Calculated properties

Compound, Method, Remark, Result
4H polytype of SiC containing 10^16.7 Sc dopant atoms/cm³ after growth at 2100 °C in a 10^−1 bar hydrogen ambient with anion share 1, our DFT code (r²SCAN), "hydrogen from H2 or its compound with the anion, whichever gives it the lower chemical potential", log10 of the hole concentration in cm⁻³ 15.06; acceptor energy level 0.357 eV; supersaturation of the dopant -0.706 eV
"SnS, doped with 10^20.03 cm⁻³ Na, grown at 700 °C with anion share 1", VASP (PBEsol with hybrid band edges), -, log10 of the hole concentration in cm⁻³ 20.10; base-10 logarithm of the compensating charge per cubic centimeter 15.52; supersaturation of the dopant -0.247 eV